Simulation summary

In2GaAlS6 in P-6m2 by PBE+D4 -> unit cell volume 207.2 Å³, number of formula units Z 1
CuAlO2 in P4mm by MACE-MPA-0 (machine-learned potential) -> unit cell volume 46.34 Å³, number of atoms in the cell 4
AgCuSc2Se4 in I-42m by PBEsol -> unit cell volume (16 atoms) 399.1 Å³
SrZrO3 in P4/mbm by PBEsol -> unit cell volume 137.4 Å³, number of formula units Z 2
TaNbN in P1 by PBEsol -> unit cell volume (9 atoms) 118.3 Å³
Bi4S5Se in C2/m by r2SCAN -> unit cell volume 585.1 Å³, number of formula units Z 2, volume per atom 29.25 Å³
white tin (Sn) by PBE -> unit cell volume (4 atoms) 112.9 Å³
Zr2SnS6 in P-3m1 by r2SCAN+rVV10 -> unit cell volume (Z = 1) 205.9 Å³
triclinic CoV2O6 by r2SCAN+U -> unit cell volume 298.6 Å³, number of formula units Z 3
MnSn4 in I4/mmm by r2SCAN+rVV10 -> unit cell volume (Z = 2) 250.8 Å³
Zn2SnSiAs3P in P1 by r2SCAN -> unit cell volume 181.0 Å³, number of formula units Z 1
TiGa2 in P6/mmm by r2SCAN -> unit cell volume 46.62 Å³, number of atoms in the cell 3
Zn3HgS3Se in Amm2 by PET-OMat-S (machine-learned potential) -> unit cell volume 361.8 Å³, number of formula units Z 2, volume per atom 22.61 Å³
Sc2NiIn2Sn4 in Cmmm by PET-OMat-S (machine-learned potential) -> unit cell volume (18 atoms) 406.7 Å³, volume per atom 22.59 Å³
Mg6Pd2Au in P42/mnm by r2SCAN -> unit cell volume (Z = 2) 324.5 Å³
Ga7NAs6 in R3m by PET-OMat-S (machine-learned potential) -> unit cell volume (hexagonal axes, 42 atoms) 926.6 Å³
Ba3Mg4Ir4 in I4/mmm by r2SCAN+rVV10 -> unit cell volume (22 atoms) 512.2 Å³, volume per atom 23.28 Å³
CoGeSi in F-43m by r2SCAN -> unit cell volume (Z = 4) 161.7 Å³
SeO3 in P6322 by optB88-vdW -> unit cell volume 77.81 Å³, number of atoms in the cell 8
SiAs2Se7 in P-1 by r2SCAN+rVV10 -> unit cell volume 2261 Å³, number of atoms in the cell 80, volume per atom 28.26 Å³
Ge4HfSnO8 in P2/m by r2SCAN -> unit cell volume (14 atoms) 202.0 Å³
BaAu2 in P6/mmm by r2SCAN+rVV10 -> unit cell volume (3 atoms) 82.80 Å³
NaTlBeCl4 in P21/m by r2SCAN+rVV10 -> unit cell volume 332.6 Å³, number of formula units Z 2, volume per atom 23.76 Å³
Cu7Zn2Ga2 in Imm2 by r2SCAN+rVV10 -> unit cell volume (Z = 2) 276.8 Å³
VHI in P63/mmc by PBE -> unit cell volume (6 atoms) 142.8 Å³
Rb3BiPu2Se6 in C2/m by r2SCAN+rVV10 -> unit cell volume 762.0 Å³, number of atoms in the cell 24
Pb2Sn5O14 in P42/mnm by r2SCAN -> unit cell volume (42 atoms) 532.1 Å³, volume per atom 12.67 Å³
Cu4SI2 in C2 by r2SCAN+D4 -> unit cell volume (Z = 2) 304.9 Å³, volume per atom 21.78 Å³
LaCoSi in P4/nmm by PBEsol -> unit cell volume (Z = 2) 114.6 Å³, volume per atom 19.10 Å³
Cu3BiS4 in P-43m by HSE06 -> unit cell volume (Z = 1) 162.9 Å³, volume per atom 20.36 Å³
GaP by PBE+D3(BJ) -> unit cell volume 164.3 Å³, number of atoms in the cell 8
GeSnSSe in R-3m by PET-MAD-S 1.6 (machine-learned potential) -> unit cell volume (hexagonal axes, 24 atoms) 565.3 Å³